Calculated properties

Ba₃Au₃Sn (space group C2/m) by DFT-r2SCAN => energy of formation -0.74 eV per atom
CrP₂O₆ (space group C2/c) by r2SCAN+U => nearest neighbours (P–O) 1.47 Å, nearest neighbours (Cr–O) 2.00 Å